## Rb₂Pt₃CmS₆ (No. 69)
r²SCAN+rVV10 results
mean Bader charge on rubidium atoms: 0.85 e
mean Bader charge on platinum atoms: 0.19 e
average QTAIM charge on Cm: 1.78 e
mean Bader charge on sulfur atoms: -0.68 e

## CrSbSe4 (C2/m), at 600 K
r²SCAN+rVV10 results
median heat-carrier speed in the most thermally conductive direction: 2.1 km s⁻¹
τ_median of heat carriers along the axis of largest κ: 10 ps

## YScCu₂As₄ (No. 99)
r2SCAN results
remark: metallic, and in good metals electrons carry most of the heat
K/μ: 1.93
longitudinal sound velocity v_L: 5.06 km s⁻¹
S-wave velocity V_S: 2.80 km s⁻¹
average sound velocity: 3.12 km s⁻¹
Debye temperature: 356 K
minimum lattice contribution to the thermal conductivity: 0.87 W m-1 K-1

## Ca₃Pt₇B₂ (No. 166)
r2SCAN results
shear modulus: 69 GPa
E-modulus: 180 GPa

## Mg₄ZnO₅ (No. 12)
r2SCAN results
magnesium phonon band centre: 347 cm^-1
zinc phonon band centre: 182 cm^-1
oxygen phonon band centre: 435 cm^-1

## Ca₂Au₃GaAl₄ (No. 115)
r2SCAN results
elastic stiffness constant C11: 124 GPa
elastic stiffness constant C12: 47.5 GPa
elastic stiffness constant C13: 74.5 GPa
elastic stiffness constant C33: 126 GPa
elastic stiffness constant C44: 21.8 GPa
elastic stiffness constant C66: 27.5 GPa

## Y₂Pt₂Zn₁₅ (No. 166)
r2SCAN results
average volume per atom: 15.6 Å^3/atom

## Y5Ge3 (P63/mcm)
r2SCAN results
free-carrier plasma frequency: 1.64 eV
Fermi velocity v_F (rms): 2.24 ×10⁵ m/s
figure of merit ρ_0λ: 44.0 ×10⁻¹⁶ Ω m²
min. plasma freq.: 1.56 eV
Drude plasma energy (maximum over directions): 1.77 eV
ρλ along the most favorable axis: 32.8 ×10⁻¹⁶ Ω m²

## Fe₂AlSi (No. 123)
r²SCAN + spin-orbit coupling results
μ₀M_spin: 0.10 T

## Ga₃Al₂BAs₆ (No. 156)
HSE06 results
calculated E_g: 0.69 eV

## Hf₂Te₃ (No. 12)
r²SCAN+rVV10 results
mean Bader charge on hafnium atoms: 1.57 e
mean Bader charge on tellurium atoms: -1.05 e

## rhombohedral lanthanum aluminate (No. 167), pair made of a vacant Al site and substitutional Sr on the La site
HSE06 results
remark: the host may rearrange around Sr_La–v_Al(0); the host may rearrange around v_Al(+1); a level of Sr_La–v_Al may be missing
binding energy of the complex for Sr_La⁻¹ + Va_Al⁺¹ → (Sr_La–Va_Al)⁰ (> 0 is attractive): 1.00 eV

## TaRuSi (Cmcm), on the lattice of TaCoSi
AM05 results
calculated E_g: 0.00 eV
lab value: unstrained TaRuSi (oI36, Ima2): band gap 0 eV (a metal, no gap)

## SrCa₈As₆ (No. 148)
r²SCAN+rVV10 results
remark: without LO-TO splitting
top zone-centre optical mode: 241 cm^-1

## Bi25FeO39 (R3)
r²SCAN+U results
n-type DOS effective mass: 1.3 m_0
effective conduction band density of states (300 K): 3.6e+19 cm^-3
ΔE to next CB (same spin): 0.00 eV
absolute energy difference between the majority- and minority-spin conduction band edges: 0.03 eV
m_h: 6.6 m_0
hole density-of-states effective mass: 3.7 m_0

## PbAl₂Se₂S₂ (No. 66)
r²SCAN+rVV10 results
n(Pb 6s) per atom summed over filled states: 2.0
lead 6s band centre (filled states only, valence band top at zero): -6.79 eV
n(Pb 6p) per atom summed over filled states: 1.4
n(Al 3p) per atom summed over filled states: 1.6
n(Se 4p) per atom summed over filled states: 4.6
selenium 4p band centre (filled states only, valence band top at zero): -1.91 eV

## PdGa7 (Fm-3m)
PBEsol results
lowest zone-center optical phonon frequency (negative if imaginary): 14.83 cm^-1

## Ti₄Bi₃ (No. 220)
r2SCAN results
abs(C_Q) for Bi: 52.0 MHz
highest Bi NQR frequency: 8.66 MHz

## Cs₂RbIF₆ (No. 2)
r2SCAN results
shortest I–F bond length: 2.03 Å
shortest Rb–F bond length: 2.74 Å
shortest Cs–F bond length: 2.94 Å

## Ca₈As₅Se (No. 82)
r²SCAN+rVV10 results
mean Bader charge on calcium atoms: 1.40 e
mean Bader charge on arsenic atoms: -1.93 e
mean Bader charge on selenium atoms: -1.54 e

## Cu2O(SeO4) (C2/c)
r²SCAN+U results
principal component of the electric field gradient at the selenium site: -6.56 ×10²¹ V/m²
asymmetry parameter η of the Se EFG tensor: 0.94

## LaTa₂NbN₆ (No. 14)
r2SCAN results
ρ_calc: 8.61 g/cc
formation energy ΔE_cp relative to the most competing phases: -4 meV/atom

## BaSrCa₂S₄ (No. 74)
r²SCAN and r²SCAN+rVV10 results
high-frequency relative permittivity: 4.53
ionic dielectric constant: 6.83
RI: 2.13
birefringence: 0.006
normal-incidence reflectivity from ε_∞: 0.130
electronic polarizability α_e: 27.1 Å³ per formula unit

## Na₆Fe₃(PO₄)₄ (No. 2)
HSE06, on the structure from r²SCAN+U results
high-frequency relative permittivity: 2.69